| compound | symmetry | theory | result |
|---|---|---|---|
| WNi3 | I4/mmm | r2SCAN+rVV10 | cell volume V (Z = 2) 91.88 Å³ |
| AlGa3As3Sb | Cm | r2SCAN | unit-cell volume 776.8 Å³; number of formula units Z 4 |
| Mg4SiGeO8 | F-43m | PBEsol | unit cell volume 546.5 Å³; number of formula units Z 4; volume per atom 9.759 Å³ |
| LaPS4 | I4_1/acd | r2SCAN+rVV10 | unit cell volume (96 atoms) 2363 Å³; volume per atom 24.61 Å³ |
| Ta3Mn | P4/mmm | r2SCAN | conventional cell volume (4 atoms) 64.62 Å³ |
| Ca2LaTaO6 | P21/c | r2SCAN | cell volume (20 atoms) 280.0 Å³ |
| Sc5Si6 | Cmmm | r2SCAN | unit cell volume (22 atoms) 390.7 Å³ |
| CdGeBr6 | R-3 | SevenNet-l3i5 (machine-learned potential) | cell volume (hexagonal axes) 713.7 Å³; number of formula units Z 3 |
| TiVAl2 | P4/mmm | r2SCAN | cell volume 61.44 Å³; number of formula units Z 1; volume per atom 15.36 Å³ |
| SrNb2Pt2 | I4/mmm | PBEsol | conventional cell volume (10 atoms) 212.0 Å³ |
| Rb3TeSe | P-6 | r2SCAN+rVV10 | unit cell volume (Z = 2) 412.9 Å³ |
| PbSe | P63/mmc | rev-vdW-DF2 | cell volume (4 atoms) 143.8 Å³; volume per atom 35.95 Å³ |
| Zr3CN2 | I4/mmm | r2SCAN | cell volume (Z = 2) 148.8 Å³; volume per atom 12.40 Å³ |
| silicon monotelluride | R3m | r2SCAN | unit cell volume (hexagonal axes) 151.8 Å³; number of formula units Z 3 |
| lithium thioindate | R-3m | r2SCAN | unit-cell volume (hexagonal axes) 225.7 Å³; number of atoms in the cell 12; volume per atom 18.81 Å³ |
| TiGe | P2_13 | r2SCAN-L | unit cell volume 131.0 Å³; number of atoms in the cell 8; volume per atom 16.38 Å³ |